Calculated properties

formula  space group  theory  result
Rb₂PdSeS  C2/m  hybrid DFT (HSE06)  cell volume V 564.8 Å³; number of atoms in the cell 20; volume per atom 28.24 Å³
Ti₄CoNiAl₅  Pm  DFT (PBEsol)  cell volume V 166.1 Å³; number of formula units Z 1; volume per atom 15.10 Å³
Mn₃RhAs₄  P2/m  DFT (r2SCAN)  cell volume V 138.2 Å³; number of formula units Z 1
RuOs  P6̄m2  DFT (r2SCAN)  cell volume V (2 atoms) 27.50 Å³; volume per atom 13.75 Å³
Co₂IrNb₄Se₁₂  C2/m  r2SCAN+rVV10  cell volume V 802.6 Å³; number of atoms in the cell 38; volume per atom 21.12 Å³
SrRu₂GeAs  I4mm  hybrid DFT (HSE06)  cell volume V 189.7 Å³; number of atoms in the cell 10
YZr₃₆Ni₁₁N₁₂  Pmm2  DFT (r2SCAN)  cell volume V (60 atoms) 983.4 Å³
CuPtTe₄  P2/m  DFT (r2SCAN)  cell volume V (6 atoms) 150.7 Å³